Computed values

DFT (r2SCAN) predicts that Ca1 Ga1 Li1 N2 [P2₁/c, monoclinic] has an average net Bader charge per Li atom of 0.86 e, an average net Bader charge per Ca atom of 1.45 e, an average net Bader charge per Ga atom of 1.43 e and an average net Bader charge per N atom of -1.87 e.
DFT (r2SCAN) predicts that Ba1 Cu1 In4 [Pmma, orthorhombic] has an average net Bader charge per Ba atom of 1.21 e, an average net Bader charge per Cu atom of -0.46 e and an average net Bader charge per In atom of -0.19 e.
DFT (r2SCAN) predicts that In3 Ni1 Sr3 [C2/m, monoclinic] has an average net Bader charge per Sr atom of 1.30 e, an average net Bader charge per Ni atom of -0.88 e and an average net Bader charge per In atom of -1.01 e.
DFT (r2SCAN) gives Al3 F19 Sr5 [I4/m, tetragonal] an average net Bader charge per Sr atom of 1.75 e, an average net Bader charge per Al atom of 2.64 e and an average net Bader charge per F atom of -0.88 e.
r²SCAN+rVV10 gives (H₃O)C₂O₂Cl₂F·5H₂O [P1̄, triclinic] an average net Bader charge per C atom of 1.38 e, an average net Bader charge per H atom of 0.65 e, an average net Bader charge per O atom of -1.27 e, an average net Bader charge per Cl atom of -0.18 e and an average net Bader charge per F atom of -0.67 e.
DFT (r2SCAN) gives Mo1 Rh3 Zn2 [P4/mmm, tetragonal] an average net Bader charge per Mo atom of 0.82 e, an average net Bader charge per Rh atom of -0.55 e and an average net Bader charge per Zn atom of 0.42 e.
r²SCAN+rVV10 gives Bi3 In1 Pd4 Sr2 [P4̄m2, tetragonal] an average net Bader charge per Sr atom of 1.42 e, an average net Bader charge per Pd atom of -0.72 e, an average net Bader charge per In atom of 0.28 e and an average net Bader charge per Bi atom of -0.08 e.
DFT (r2SCAN) gives Cr1 Ga1 N1 V1 [P3̄m1, trigonal] an average net Bader charge per V atom of 1.19 e, an average net Bader charge per Cr atom of 1.06 e, an average net Bader charge per Ga atom of -0.58 e and an average net Bader charge per N atom of -1.66 e.
r²SCAN+rVV10 predicts that C6H4Cl2N2Ni [Pnma] has an average net Bader charge per Ni atom of 1.14 e, an average net Bader charge per C atom of 0.36 e, an average net Bader charge per N atom of -1.28 e, an average net Bader charge per H atom of 0.13 e and an average net Bader charge per Cl atom of -0.61 e.
r²SCAN+rVV10 predicts that KCeS2 [R-3m] has an average net Bader charge per K atom of 0.81 e, an average net Bader charge per Ce atom of 1.88 e and an average net Bader charge per S atom of -1.34 e.
r²SCAN+rVV10 predicts that Br1 Cl1 Mg1 [C2/m, monoclinic] has an average net Bader charge per Mg atom of 1.73 e, an average net Bader charge per Br atom of -0.84 e and an average net Bader charge per Cl atom of -0.88 e.
DFT (r2SCAN) predicts that Ba2 F5 [Ibam, orthorhombic] has an average net Bader charge per Ba atom of 1.73 e and an average net Bader charge per F atom of -0.69 e.
DFT (r2SCAN) predicts that Ag12 In6 Mg1 [R3̄, rhombohedral] has an average net Bader charge per Mg atom of 1.55 e, an average net Bader charge per Ag atom of -0.29 e and an average net Bader charge per In atom of 0.31 e.
DFT (r2SCAN) gives Mg23 Si1 Y6 [Fm3̄m, cubic] an average net Bader charge per Y atom of 1.39 e, an average net Bader charge per Mg atom of -0.25 e and an average net Bader charge per Si atom of -2.47 e.
r²SCAN+U+rVV10 gives Li6TiI8 [R-3m] an average net Bader charge per Li atom of 0.91 e, an average net Bader charge per Ti atom of 1.37 e and an average net Bader charge per I atom of -0.85 e.
DFT (r2SCAN) gives Ge1 Ru1 Sc2 [P4/mmm, tetragonal] an average net Bader charge per Sc atom of 1.49 e, an average net Bader charge per Ru atom of -1.69 e and an average net Bader charge per Ge atom of -1.30 e.
DFT (r2SCAN) gives Mo5 Ni1 Ta6 [Immm, orthorhombic] an average net Bader charge per Ta atom of 0.65 e, an average net Bader charge per Mo atom of -0.60 e and an average net Bader charge per Ni atom of -0.88 e.
DFT (r2SCAN) gives Ga5 Ni1 U1 [P4/mmm, tetragonal] an average net Bader charge per U atom of 1.19 e, an average net Bader charge per Ni atom of -0.57 e and an average net Bader charge per Ga atom of -0.12 e.
DFT (r2SCAN) gives K1 Nd1 O8 S2 [P2₁/c, monoclinic] an average net Bader charge per K atom of 0.91 e, an average net Bader charge per Nd atom of 2.37 e, an average net Bader charge per S atom of 4.08 e and an average net Bader charge per O atom of -1.43 e.
DFT (r2SCAN) gives Ir1 Zn1 Zr2 [P2₁/m, monoclinic] an average net Bader charge per Zr atom of 1.54 e, an average net Bader charge per Ir atom of -2.34 e and an average net Bader charge per Zn atom of -0.74 e.
DFT (r2SCAN) gives Ca2 La1 N1 Si1 [P4/mmm, tetragonal] an average net Bader charge per Ca atom of 1.36 e, an average net Bader charge per La atom of 1.52 e, an average net Bader charge per Si atom of -2.30 e and an average net Bader charge per N atom of -1.95 e.
r²SCAN+rVV10 gives C₁₆H₁₂F₃NO₃ [P1̄, triclinic] an average net Bader charge per C atom of 0.34 e, an average net Bader charge per H atom of 0.14 e, an average net Bader charge per O atom of -1.23 e, an average net Bader charge per N atom of -1.38 e and an average net Bader charge per F atom of -0.68 e.
r²SCAN+rVV10 predicts that C20H22N4O6 [P-1] has an average net Bader charge per C atom of 0.19 e, an average net Bader charge per H atom of 0.12 e, an average net Bader charge per O atom of -0.76 e and an average net Bader charge per N atom of -0.51 e.
DFT (r2SCAN) predicts that Ir1 N1 Ti3 [Pm3̄m, cubic] has an average net Bader charge per Ti atom of 1.53 e, an average net Bader charge per Ir atom of -2.65 e and an average net Bader charge per N atom of -1.95 e.
r²SCAN+rVV10 predicts that Hf1 Se3 Sn1 [Pnma, orthorhombic] has an average net Bader charge per Hf atom of 2.09 e, an average net Bader charge per Sn atom of 0.93 e and an average net Bader charge per Se atom of -1.01 e.
DFT (r2SCAN) gives C40 TaGe₂ an average net Bader charge per Ta atom of 1.04 e and an average net Bader charge per Ge atom of -0.52 e.
DFT (r2SCAN) predicts that Ca6Fe2Sn7 [C2/m] has an average net Bader charge per Ca atom of 1.37 e, an average net Bader charge per Fe atom of -0.11 e and an average net Bader charge per Sn atom of -1.14 e.
DFT (r2SCAN) gives O14 Pb3 Te1 V2 Zn3 [P321, trigonal] an average net Bader charge per Pb atom of 1.48 e, an average net Bader charge per Zn atom of 1.38 e, an average net Bader charge per V atom of 2.23 e, an average net Bader charge per Te atom of 3.44 e and an average net Bader charge per O atom of -1.18 e.
r²SCAN+rVV10 predicts that Sr2SnGeTe5 [Cmc21] has an average net Bader charge per Sr atom of 1.49 e, an average net Bader charge per Sn atom of 0.74 e, an average net Bader charge per Ge atom of 0.39 e and an average net Bader charge per Te atom of -0.82 e.
DFT (r2SCAN) predicts that Au7 Pd2 [P3̄1m, trigonal] has an average net Bader charge per Pd atom of 0.06 e and an average net Bader charge per Au atom of -0.02 e.
DFT (r2SCAN) predicts that Co1 Ge3 [Cmce, orthorhombic] has an average net Bader charge per Co atom of -0.23 e and an average net Bader charge per Ge atom of 0.08 e.
DFT (r2SCAN) predicts that Al5 Cu4 La2 [Fmmm, orthorhombic] has an average net Bader charge per La atom of 1.43 e, an average net Bader charge per Cu atom of -1.58 e and an average net Bader charge per Al atom of 0.70 e.